Computed values

Crystal; Space group; System; Method; Average nearest-neighbor distance around Se (CN = 6) [Å]
S1 Sc4 Se1 Zn2; Amm2; superlattice with 1/1 periodicity; r2SCAN; 2.701